Calculated properties

With DFT (r2SCAN), we obtain for CrGe₂ [I4/mmm, No. 139] (lattice parameters set to CrSi₂ values) a lowest optical phonon at the zone centre (negative if imaginary) of 256.2 cm⁻¹. With LDA+SOC, we obtain for KIF₂ [P6₃/mmc, No. 194] (ε_biax = -1.5% in the (101̄0) plane) a lowest optical phonon at the zone centre (negative if imaginary) of -42.82 cm⁻¹. Calculations on CaGeN [P4/nmm] (+2% uniaxial strain along [001]) with DFT (PBEsol) yield a lowest optical phonon at the zone centre (negative if imaginary) of 119.6 cm⁻¹. With PET-OMat-S (machine-learned potential), we obtain for TiRuO₃ [R3c, No. 161] a lowest optical phonon at the zone centre (negative if imaginary) of 108.4 cm⁻¹. With MACE-MPA-0 (machine-learned potential), we obtain for MnCaSe2 [R-3m] (remark: not the ground state) a lowest optical phonon at the zone centre (negative if imaginary) of 91.99 cm⁻¹. With DFT (PBEsol), we obtain for ScCdGaAl [Pmmm, No. 47] a lowest optical phonon at the zone centre (negative if imaginary) of 105.2 cm⁻¹. Calculations on GeBi₂SeTe₃ [R3m, No. 160] with rVV10 yield a lowest optical phonon at the zone centre (negative if imaginary) of 32.65 cm⁻¹. With DFT (PBEsol), we obtain for Mg₂Co₃Ga [R3̄m, No. 166] (ε_biax = -1% in the (0001) plane) a lowest optical phonon at the zone centre (negative if imaginary) of 148.2 cm⁻¹. With SevenNet-l3i5 (machine-learned potential), we obtain for NbRh [P4/mmm, No. 123] a lowest optical phonon at the zone centre (negative if imaginary) of 90.74 cm⁻¹. Calculations on In₂SbS [P4/mmm, No. 123] with hybrid DFT (HSE06) (remark: doubtful: the k-mesh, or the interpolation on it, may be too coarse) yield a lowest optical phonon at the zone centre (negative if imaginary) of -84.17 cm⁻¹. Calculations on TaVMoRu [P4mm, No. 99] (ε_biax = +1% in the (100) plane) with DFT (r2SCAN) yield a lowest optical phonon at the zone centre (negative if imaginary) of 122.6 cm⁻¹. With DFT (r2SCAN), we obtain for kesterite CZTSe (shear strain of +1.5% between the [110] and [001] directions) a lowest optical phonon at the zone centre (negative if imaginary) of 60.95 cm⁻¹. Calculations on Co₆ZnGaSn₄ [P6/mmm, No. 191] with DFT (PBEsol) yield a lowest optical phonon at the zone centre (negative if imaginary) of 47.92 cm⁻¹. Calculations on Sc3S2 [R-3m] (+4.5% shear strain between [11-20] and [0001]) with hybrid DFT (HSE06) yield a lowest optical phonon at the zone centre (negative if imaginary) of 127.0 cm⁻¹. With MACE-MPA-0 (machine-learned potential), we obtain for Ba₂Ni₃S₅ [Cmmm, No. 65] a lowest optical phonon at the zone centre (negative if imaginary) of -38.48 cm⁻¹. Calculations on monoclinic ZrO2 [P21/c] (at 15 GPa) with DFT (PBEsol) yield a lowest optical phonon at the zone centre (negative if imaginary) of 189.0 cm⁻¹, a mean lattice thermal conductivity at 300 K of 17.29 W/(m K) and a mean lattice thermal conductivity at 300 K with a single isotope of each element of 17.55 W/(m K). When ZrO2 (monoclinic, P21/c) is measured, the thermal conductivity is 7.1 W/(m K) (ceramic, 298 K, undoped). Calculations on CaAgPO₄ [I4̄, No. 82] with DFT (PBEsol) yield a lowest optical phonon at the zone centre (negative if imaginary) of 64.30 cm⁻¹, a mean electronic relative permittivity of 2.854, a long-wavelength refractive index (mean over directions) of 1.690 and a birefringence (extraordinary less ordinary index) of -0.015. Calculations on CaCu₃ [R3̄m, No. 166] with DFT (PBEsol) yield a lowest optical phonon at the zone centre (negative if imaginary) of 79.29 cm⁻¹, a resistivity from phonons at 300 K (in the basal plane) of 6.276 μΩ cm, a resistivity from phonons at 300 K (along c) of 22.26 μΩ cm, an electron-phonon coupling constant λ of 0.306 and an electrons' mean free path at 300 K of 13.04 nm. With CHGNet 0.3.0 (machine-learned potential), we obtain for La₂NiP₂ [I4/mmm, No. 139] (under biaxial strain of +3% in the (100) plane, other dimensions fixed) a lowest optical phonon at the zone centre (negative if imaginary) of -27.27 cm⁻¹. Calculations on Ga3B2P5 [R3m] with PET-OMat-S (machine-learned potential) yield a lowest optical phonon at the zone centre (negative if imaginary) of 64.05 cm⁻¹, a mean lattice thermal conductivity at 300 K of 26.76 W/(m K), a lattice thermal conductivity across the c axis at 300 K of 30.00 W/(m K), a lattice thermal conductivity along the c axis at 300 K of 20.27 W/(m K) and a mean lattice thermal conductivity at 300 K with a single isotope of each element of 28.08 W/(m K). Calculations on Zr₂PbAsTe₂ [P4̄m2, No. 115] with r²SCAN+D3(BJ) yield a lowest optical phonon at the zone centre (negative if imaginary) of 66.40 cm⁻¹. With DFT (PBEsol), we obtain for Ta₄Mo [R3̄m, No. 166] (+0.75% uniaxial deformation along [112̄0]) a lowest optical phonon at the zone centre (negative if imaginary) of 125.5 cm⁻¹. With DFT (r2SCAN), we obtain for zinc molybdate [P2/c, No. 13] (uniaxial strain ∥ [001]: +3%, transverse dimensions constant) a lowest optical phonon at the zone centre (negative if imaginary) of 71.63 cm⁻¹. Calculations on HfTa₂WO₁₀ [P4mm, No. 99] (shear strain of +1.8% between the [110] and [001] directions) with DFT (PBEsol) yield a lowest optical phonon at the zone centre (negative if imaginary) of 29.69 cm⁻¹. With EAM (force field), we obtain for Zr2Ta5 [I4/mmm] a lowest optical phonon at the zone centre (negative if imaginary) of 59.82 cm⁻¹. With PET-OMat-S (machine-learned potential), we obtain for TaNbCo₃Cu [R3m, No. 160] (ε_biax = +3% in the (0001) plane) a lowest optical phonon at the zone centre (negative if imaginary) of -35.07 cm⁻¹. Calculations on NbIr [P2/m] with PET-OMat-S (machine-learned potential) yield a lowest optical phonon at the zone centre (negative if imaginary) of 77.59 cm⁻¹. With PET-MAD-S 1.6 (machine-learned potential), we obtain for BaCd₂AuZn [I4mm, No. 107] a lowest optical phonon at the zone centre (negative if imaginary) of 62.84 cm⁻¹. With vdW-DF2, we obtain for LuIn₂Al [P4/mmm, No. 123] a lowest optical phonon at the zone centre (negative if imaginary) of 68.72 cm⁻¹. With MACE-MPA-0 (machine-learned potential), we obtain for LaIrSb [I4₁md, No. 109] a lowest optical phonon at the zone centre (negative if imaginary) of 34.73 cm⁻¹. Calculations on LaBiO₄ [I4₁/a, No. 88] (lattice parameters set to LaSbO₄ values) with DFT (r2SCAN) yield a lowest optical phonon at the zone centre (negative if imaginary) of 50.04 cm⁻¹, a mean electronic relative permittivity of 5.042 and a long-wavelength refractive index (mean over directions) of 2.245. Calculations on Sc6Sn2SiTe3 [C2/m] (at 1 GPa) with DFT (PBEsol) yield a lowest optical phonon at the zone centre (negative if imaginary) of 64.91 cm⁻¹.